| crystal | symmetry | functional | result |
|---|---|---|---|
| Hf₂ScN | P3m1 | DFT (r2SCAN) | conventional cell volume (Z = 3) 204.2 Å³ |
| Cd₂AgCu₃Si₂O₄Te₄ | C2 | DFT (r2SCAN) | unit cell volume 746.6 Å³; number of atoms in the cell 32; volume per atom 23.33 Å³ |
| TlV₅ | Cmmm | HISS+SOC | unit cell volume 171.2 Å³; number of atoms in the cell 12 |
| TaLaMg₂O₆ | C2/m | MACE-MPA-0 (machine-learned potential) | unit-cell volume 277.3 Å³; number of atoms in the cell 20 |
| WBaO₄-II | - | DFT (r2SCAN) | volume of the unit cell 712.8 Å³; number of formula units Z 8 |
| ReMgN₃ | Cc | DFT (r2SCAN) | unit cell volume (20 atoms) 386.4 Å³ |
| Pt₂PdCs₂S₄ | Fmmm | r²SCAN+rVV10 | volume of the conventional unit cell 941.0 Å³; number of formula units Z 4 |
| W₁₆SnSr₇O₄₈ | Cm | r²SCAN+U | unit cell volume (Z = 2) 2068 Å³ |